Simulation summary

According to r²SCAN+rVV10, the rubidium gold antimonide Rb<sub>5</sub>AuSb<sub>2</sub> (R-3m, no. 166) has a field gradient Vzz (Sb) of 11.6 ×10²¹ V/m², a field gradient's asymmetry (Sb) of 0.00, a quadrupole coupling size (Sb) of 152 MHz and a highest NQR line (Sb) of 45.7 MHz.

At the r²SCAN+rVV10 level, the mercury rhenium fluoride Hg<sub>2</sub>ReF<sub>6</sub> (Cmmm, no. 65) shows a field gradient Vzz (Re) of 34.2 ×10²¹ V/m², a field gradient's asymmetry (Re) of 0.41, a quadrupole coupling size (Re) of 1603 MHz and a highest NQR line (Re) of 466 MHz.

According to r²SCAN+rVV10, the sodium strontium aluminum arsenide Na<sub>3</sub>Sr<sub>3</sub>AlAs<sub>4</sub> (P6<sub>3</sub>mc, no. 186) has a field gradient Vzz (Na) of 1.09 ×10²¹ V/m², a field gradient's asymmetry (Na) of 0.80, a quadrupole coupling size (Na) of 2.74 MHz, a highest NQR line (Na) of 1.51 MHz, a field gradient Vzz (Sr) of -3.16 ×10²¹ V/m² and a field gradient's asymmetry (Sr) of 0.76.

At the DFT-r2SCAN level, Ba2In3Ga4Ge (P-4m2) shows a field gradient Vzz (Ba) of 2.00 ×10²¹ V/m², a field gradient's asymmetry (Ba) of 0.39, a quadrupole coupling size (Ba) of 11.4 MHz, a highest NQR line (Ba) of 5.85 MHz, a field gradient Vzz (Ge) of -10.8 ×10²¹ V/m² and a field gradient's asymmetry (Ge) of 0.00.

According to DFT-r2SCAN, PdCu<sub>4</sub>Ag intermetallic (Cmmm, no. 65) has a field gradient Vzz (Pd) of 0.98 ×10²¹ V/m², a field gradient's asymmetry (Pd) of 0.15, a quadrupole coupling size (Pd) of 15.7 MHz, a highest NQR line (Pd) of 4.69 MHz, a field gradient Vzz (Ag) of 3.95 ×10²¹ V/m² and a field gradient's asymmetry (Ag) of 0.01.

According to DFT-r2SCAN, the magnesium cadmium sulfide MgCd<sub>2</sub>S<sub>3</sub> (Cmc2<sub>1</sub>, no. 36) has a field gradient Vzz (Mg) of -0.026 ×10²¹ V/m², a field gradient's asymmetry (Mg) of 0.74, a quadrupole coupling size (Mg) of 0.126 MHz, a highest NQR line (Mg) of 0.035 MHz, a field gradient Vzz (Cd) of 0.62 ×10²¹ V/m² and a field gradient's asymmetry (Cd) of 0.22.

At the DFT-r2SCAN level, TaRh6Ga5 (Cmmm) shows a field gradient Vzz (Ta) of -4.52 ×10²¹ V/m², a field gradient's asymmetry (Ta) of 0.43, a quadrupole coupling size (Ta) of 346 MHz and a highest NQR line (Ta) of 72.8 MHz.

According to r²SCAN+rVV10, C5H8LiNO4 (P212121, orthorhombic) has a field gradient Vzz (Li) of -0.068 ×10²¹ V/m², a field gradient's asymmetry (Li) of 0.76, a quadrupole coupling size (Li) of 0.066 MHz, a highest NQR line (Li) of 0.036 MHz, a field gradient Vzz (N) of -6.41 ×10²¹ V/m² and a field gradient's asymmetry (N) of 0.36.

At the DFT-r2SCAN level, SrTlIO<sub>6</sub> (P312, no. 149) shows a field gradient Vzz (I) of 1.48 ×10²¹ V/m², a field gradient's asymmetry (I) of 0.00, a quadrupole coupling size (I) of 24.6 MHz, a highest NQR line (I) of 7.38 MHz, a field gradient Vzz (O) of 13.8 ×10²¹ V/m² and a field gradient's asymmetry (O) of 0.58.

According to DFT-r2SCAN, Ru<sub>2</sub>HfIn intermetallic (P4/mmm, no. 123) has a field gradient Vzz (Ru) of -2.99 ×10²¹ V/m², a field gradient's asymmetry (Ru) of 0.00, a quadrupole coupling size (Ru) of 33.3 MHz, a highest NQR line (Ru) of 9.99 MHz, a field gradient Vzz (Hf) of 5.09 ×10²¹ V/m² and a field gradient's asymmetry (Hf) of 0.00.

At the DFT-r2SCAN level, Ag<sub>2</sub>KPS<sub>4</sub> (I-42m, no. 121) shows a field gradient Vzz (K) of 0.31 ×10²¹ V/m², a field gradient's asymmetry (K) of 0.00, a quadrupole coupling size (K) of 0.446 MHz, a highest NQR line (K) of 0.223 MHz, a field gradient Vzz (Ag) of 8.31 ×10²¹ V/m² and a field gradient's asymmetry (Ag) of 0.00.

At the DFT-r2SCAN level, CaTiVIr<sub>2</sub> intermetallic (I-4m2, no. 119) shows a field gradient Vzz (Ca) of 1.72 ×10²¹ V/m², a field gradient's asymmetry (Ca) of 0.00, a quadrupole coupling size (Ca) of 1.70 MHz, a highest NQR line (Ca) of 0.364 MHz, a field gradient Vzz (Ti) of 4.88 ×10²¹ V/m² and a field gradient's asymmetry (Ti) of 0.00.

According to r²SCAN+rVV10, Rb<sub>6</sub>Cl<sub>5</sub>F (C2/m, no. 12) has a field gradient Vzz (F) of 0.083 ×10²¹ V/m² and a field gradient's asymmetry (F) of 0.16.

According to DFT-r2SCAN, NiPdAu (P4/nmm) has a field gradient Vzz (Ni) of 1.30 ×10²¹ V/m², a field gradient's asymmetry (Ni) of 0.00, a quadrupole coupling size (Ni) of 5.11 MHz, a highest NQR line (Ni) of 2.55 MHz, a field gradient Vzz (Pd) of 0.26 ×10²¹ V/m² and a field gradient's asymmetry (Pd) of 0.00.

At the DFT-r2SCAN level, V6PtAs (Pm-3) shows a field gradient Vzz (V) of 3.85 ×10²¹ V/m², a field gradient's asymmetry (V) of 0.23, a quadrupole coupling size (V) of 4.84 MHz, a highest NQR line (V) of 1.03 MHz, a field gradient Vzz (As) of 0.50 ×10²¹ V/m² and a field gradient's asymmetry (As) of 0.48.

At the DFT-r2SCAN level, Sr3TaN3 (P63/m) shows a field gradient Vzz (Sr) of 10.0 ×10²¹ V/m², a field gradient's asymmetry (Sr) of 0.18, a quadrupole coupling size (Sr) of 73.9 MHz, a highest NQR line (Sr) of 12.3 MHz, a field gradient Vzz (Ta) of 77.2 ×10²¹ V/m² and a field gradient's asymmetry (Ta) of 0.00.